DFT results

Mg2Zn5STe6 (space group Cm)
functional: r2SCAN
energy of formation: -0.74 eV per atom

RuSr₃LiO₆ (space group R-3c)
functional: r2SCAN
bulk over shear modulus: 1.87
longitudinal sound speed: 5.90 km/s
transverse sound speed: 3.30 km/s
mean sound speed: 3.67 km/s
Debye temperature: 459 K
minimum lattice thermal conductivity: 1.2 W/(m K)

platinum(IV) oxide (space group R-3m)
functional: r²SCAN with spin–orbit coupling
valence spin splitting: 0.00 meV
valence spin splitting coefficient α: 0.00 eV Å
conduction spin splitting: 0.00 meV
conduction spin splitting coefficient α: 0.00 eV Å

CuRh₂Ge (space group P4/mmm)
functional: r2SCAN
resistivity times mean free path along worst axis: 16.7 ×10⁻¹⁶ Ω m²